Computed values

DFT (r2SCAN) predicts that GdTcSi [#129] has a hull distance of 39 meV atom⁻¹, an E_coh of 5.59 eV atom⁻¹, a Fermi-level density of states of 0.51 per eV per atom, a bare electronic specific heat coefficient γ of 3.63 mJ/(mol K²) and a calculated density of 7.77 g cm⁻³. DFT (r2SCAN) predicts that Chevrel phase ErMo6S8 has a hull distance of 0.0 meV atom⁻¹, a Fermi-level density of states of 0.37 per eV per atom, a bare electronic specific heat coefficient γ of 13.1 mJ/(mol K²) and a calculated density of 6.13 g cm⁻³.